First-principles data

Ru5Al4Si (P4/mmm); r2SCAN; width of the hyperbolic region 0.00 eV; average imaginary part of the interband relative permittivity (800–2500 nm) 5.1
LaPt2O4 (I4_1/a); r2SCAN; width of the hyperbolic region 0.80 eV; average imaginary part of the interband relative permittivity (800–2500 nm) 6.2
BaCu2In3 (P6/mmm); r2SCAN; width of the hyperbolic region 0.00 eV; average imaginary part of the interband relative permittivity (800–2500 nm) 35
La6Ru2Au (C2/m); r2SCAN; width of the hyperbolic region 0.00 eV; average imaginary part of the interband relative permittivity (800–2500 nm) 43